Computed values

Q: What does HSE06 + spin-orbit coupling give for holes in Ca5Ge3O11 (P-1)?
A: The peak thermoelectric power factor per relaxation time at 300 K is 5.6 ×10¹⁰ W/(m K² s), the peak thermoelectric power factor per relaxation time at 600 K is 6.6 ×10¹⁰ W/(m K² s) and the peak thermoelectric power factor per relaxation time at 900 K is 7.8 ×10¹⁰ W/(m K² s).

Task: estimate the HSE06 + spin-orbit coupling result for electron transport in ordered Hf0.5Zr0.5O2 (I41/a, tetragonal).
Answer: peak thermoelectric power factor per relaxation time at 300 K for a thermopower magnitude of 100 μV/K or more 4.4 ×10¹⁰ W/(m K² s)

Q: What does r²SCAN + spin-orbit coupling give for holes in the valence band of As2Se3 (P-3m1, trigonal) (remark: The undoped crystal's own electrons and holes change the coefficient by 10 μV/K or more up to 10¹⁸ per cm³ at 600 K and up to 10¹⁹ at 900 K, and the second set's often at heavier doping and lower temperature too. Those values, of which some even have their sign reversed, hang on the gap, and on giving electrons and holes the same relaxation time. r2SCAN usually makes a gap too narrow. HSE06 gives these bands a gap of 0.83 eV)?
A: The peak thermoelectric power factor per relaxation time at 300 K is 28 ×10¹⁰ W/(m K² s), the peak thermoelectric power factor per relaxation time at 600 K is 71 ×10¹⁰ W/(m K² s) and the peak thermoelectric power factor per relaxation time at 900 K is 100 ×10¹⁰ W/(m K² s).

Q: What does r²SCAN + spin-orbit coupling give for electron transport in half-Heusler NbCoSn (remark: The undoped crystal's own electrons and holes change the coefficient by 10 μV/K or more up to 10¹⁹ per cm³ at 900 K, and the second set's often at heavier doping and lower temperature too. Those values hang on the gap, and on giving electrons and holes the same relaxation time. HSE06 gives these bands a gap of 1.41 eV)?
A: The peak thermoelectric power factor per relaxation time at 300 K is 20 ×10¹⁰ W/(m K² s), the peak thermoelectric power factor per relaxation time at 600 K is 59 ×10¹⁰ W/(m K² s) and the peak thermoelectric power factor per relaxation time at 900 K is 93 ×10¹⁰ W/(m K² s).

Q: What does HSE06 + spin-orbit coupling give for electron transport in Ge2OF2 (C2/m, monoclinic)?
A: The peak thermoelectric power factor per relaxation time at 300 K is 14 ×10¹⁰ W/(m K² s), the peak thermoelectric power factor per relaxation time at 600 K is 39 ×10¹⁰ W/(m K² s) and the peak thermoelectric power factor per relaxation time at 900 K is 55 ×10¹⁰ W/(m K² s).

Q: What does r²SCAN + spin-orbit coupling give for electrons in Sr3Y2O6 (I4/mmm)?
A: The peak thermoelectric power factor per relaxation time at 300 K for a thermopower magnitude of 100 μV/K or more is 2.7 ×10¹⁰ W/(m K² s), the peak thermoelectric power factor per relaxation time at 600 K for a thermopower magnitude of 100 μV/K or more is 7.5 ×10¹⁰ W/(m K² s) and the peak thermoelectric power factor per relaxation time at 900 K for a thermopower magnitude of 100 μV/K or more is 17 ×10¹⁰ W/(m K² s).

Task: estimate the r²SCAN + spin-orbit coupling result for electron transport in KNbS2 (P63/mmc, hexagonal) (remark: The undoped crystal's own electrons and holes change the coefficient by 10 μV/K or more up to 10¹⁸ per cm³ at 900 K, and the second set's often at heavier doping and lower temperature too. Those values hang on the gap, and on giving electrons and holes the same relaxation time. r2SCAN usually makes a gap too narrow. HSE06 gives these bands a gap of 1.29 eV).
Answer: peak thermoelectric power factor per relaxation time at 600 K 69 ×10¹⁰ W/(m K² s) and peak thermoelectric power factor per relaxation time at 900 K 90 ×10¹⁰ W/(m K² s)

Task: estimate the r²SCAN + spin-orbit coupling result for electron transport in CeHf7O16 (P-1, triclinic) (remark: The electrons are so heavy that they may hop rather than move in bands, which the calculation assumes).
Answer: peak thermoelectric power factor per relaxation time at 300 K 0.15 ×10¹⁰ W/(m K² s), peak thermoelectric power factor per relaxation time at 600 K 0.087 ×10¹⁰ W/(m K² s) and peak thermoelectric power factor per relaxation time at 900 K 0.067 ×10¹⁰ W/(m K² s)

Q: What does r²SCAN + spin-orbit coupling give for holes in the valence band of ZnIn3AsTe4 (P1, triclinic) (remark: The undoped crystal's own electrons and holes change the coefficient by 10 μV/K or more up to 10¹⁸ per cm³ at 900 K, and the second set's often at heavier doping and lower temperature too. Those values hang on the gap, and on giving electrons and holes the same relaxation time. r2SCAN usually makes a gap too narrow. HSE06 gives these bands a gap of 1.20 eV)?
A: The peak thermoelectric power factor per relaxation time at 300 K is 5.7 ×10¹⁰ W/(m K² s), the peak thermoelectric power factor per relaxation time at 600 K is 16 ×10¹⁰ W/(m K² s) and the peak thermoelectric power factor per relaxation time at 900 K is 29 ×10¹⁰ W/(m K² s).

Q: What does r²SCAN + spin-orbit coupling give for holes in the valence band of Ca2P2O7·2H2O (P-1, triclinic) (remark: The holes are so heavy that they may hop rather than move in bands, which the calculation assumes)?
A: The peak thermoelectric power factor per relaxation time at 300 K is 6.1 ×10¹⁰ W/(m K² s), the peak thermoelectric power factor per relaxation time at 600 K is 7.0 ×10¹⁰ W/(m K² s) and the peak thermoelectric power factor per relaxation time at 900 K is 6.6 ×10¹⁰ W/(m K² s).

Q: What does r²SCAN + spin-orbit coupling give for holes in the valence band of Al2CS (I-42d, tetragonal)?
A: The peak thermoelectric power factor per relaxation time at 300 K is 28 ×10¹⁰ W/(m K² s), the peak thermoelectric power factor per relaxation time at 600 K is 78 ×10¹⁰ W/(m K² s) and the peak thermoelectric power factor per relaxation time at 900 K is 120 ×10¹⁰ W/(m K² s).

Q: What does r²SCAN + spin-orbit coupling give for electron transport in HgC12N6H8Br2 (P-1, triclinic) (remark: The undoped crystal's own electrons and holes change the coefficient by 10 μV/K or more up to 10¹⁸ per cm³ at 900 K, and the second set's often at heavier doping and lower temperature too. Those values hang on the gap, and on giving electrons and holes the same relaxation time. r2SCAN usually makes a gap too narrow. HSE06 gives these bands a gap of 2.51 eV)?
A: The peak thermoelectric power factor per relaxation time at 300 K is 7.0 ×10¹⁰ W/(m K² s), the peak thermoelectric power factor per relaxation time at 600 K is 7.4 ×10¹⁰ W/(m K² s) and the peak thermoelectric power factor per relaxation time at 900 K is 6.3 ×10¹⁰ W/(m K² s).